Calculated properties

Crystal & Space group & Case & Theory & Result \\
\hline
CsEuTe₃O₈ & P-1, No. 2 & - & HSE & calculated bandgap energy 2.41 eV \\
CuNbVO₆ & P1, No. 1 & - & HSE & calculated bandgap energy 3.68 eV \\
Zr₃Cu₄Si₂/Ge(001) contact & - & - & r²SCAN & interface energy per unit area 0.39 J/m2 \\
LaV3O9 & P21/m & at 600 K & r²SCAN & median phonon group velocity (heat-carrying modes, minimum-κ direction) 1.6 km s⁻¹; median relaxation time of heat-carrying phonons along the lowest-κ direction 1.8 ps \\
Na₄MgSi₂Se₆ & C2, No. 5 & - & r²SCAN & B0 32 GPa \\
MgVF6 & P-1 & - & r²SCAN+U & elastic stiffness C45 -1.1 GPa; elastic stiffness C46 2.7 GPa; elastic stiffness C56 -22.2 GPa \\
BeGeAsP & Cc, No. 9 & - & the RPA on the bulk modulus (on r²SCAN's orbitals) & RPA bulk modulus 87 GPa \\
MgFeF₄ & Cmmm, No. 65 & at a temperature of 300 K & r²SCAN+U & phonon frequency below which 50% of the heat is carried for a grain size of 100 nm 119 1/cm; phonon frequency below which 90% of the heat is carried for a grain size of 100 nm 293 1/cm \\